DFT results

Q: What does r2SCAN+U+rVV10 give for CdI2-type vanadous chloride in P-3m1?
A: The net moment is 0.00 μB per formula unit.

Q: What does r2SCAN+rVV10 give for YMoGa in P4/nmm (remark: another spin order may be lower)?
A: The net moment is 0.65 μB per formula unit.

Task: estimate the r²SCAN result for NiTmGe3 in Cmmm (remark: 4f moments left out).
Answer: net moment 0.00 μB per formula unit

Q: What does r²SCAN give for Co6BSn2 in Fm-3m (remark: other calculations of this phase find no net moment)?
A: The net moment is 3.62 μB per formula unit.

Task: estimate the GGA-PBEsol result for Mn2Ni5Cu in I4/mmm (remark: another spin order may be lower).
Answer: net moment 8.67 μB per formula unit

Q: What does HSE give for BeB2C4 in Cm?
A: The net moment is 0.00 μB per formula unit.

Task: estimate the r²SCAN result for ZnLi2GeS4 in I-42m.
Answer: net moment 0.00 μB per formula unit

Q: What does r²SCAN give for SrTl5 in P-62m?
A: The net moment is 0.00 μB per formula unit.

Q: What does r²SCAN give for Mg4ZnO5 in C2/m?
A: The net moment is 0.00 μB per formula unit.

Q: What does GGA-PBE give for BiRh2RbSb in I4mm?
A: The net moment is 0.00 μB per formula unit.

Q: What does AM05+U give for FeYOSe2 in C2/m (remark: another spin order may be lower)?
A: The net moment is 3.07 μB per formula unit.

Q: What does r²SCAN give for VMoS3Te in P3m1 (remark: another spin order may be lower)?
A: The net moment is 0.90 μB per formula unit.

Task: estimate the HSE result for cation-ordered rock-salt trilithium niobate.
Answer: net moment 0.00 μB per formula unit

Task: estimate the GGA-PBEsol result for Dy2O2Se in P-3m1 (remark: other calculations of this phase find no net moment).
Answer: net moment 10.0 μB per formula unit

Q: What does r2SCAN+U+rVV10 give for MoAlF6 in P2_1/c (remark: the magnetic order is undecided)?
A: The net moment is 3.00 μB per formula unit.

Task: estimate the HSEsol result for Cd3RuFe2 in P4/mmm (remark: doubtful: the cell isn't fully relaxed; another spin order may be lower).
Answer: net moment 6.89 μB per formula unit

Q: What does HSE give for PrCu2Sn2 in P4/nmm (remark: other calculations of this phase find no net moment)?
A: The net moment is 2.03 μB per formula unit.

Q: What does r²SCAN give for VTiH in P4/nmm?
A: The net moment is 0.00 μB per formula unit.

Task: estimate the r²SCAN result for Co3Ta in R-3m.
Answer: net moment 1.9 μB per formula unit

Q: What does r²SCAN give for Nb3Na2O6 in P-62m?
A: The net moment is 0.00 μB per formula unit.

Q: What does r²SCAN give for Ga2Os2LaB in P4/mmm?
A: The net moment is 0.00 μB per formula unit.

Q: What does HSEsol give for CrPt5 in Pm?
A: The net moment is 0.26 μB per formula unit.

Q: What does r²SCAN give for HfPtIn in F-43m (remark: the magnetic order is undecided)?
A: The net moment is 0.47 μB per formula unit.

Task: estimate the GGA-PBEsol result for Fe2Ni in I4/mmm.
Answer: net moment 5.38 μB per formula unit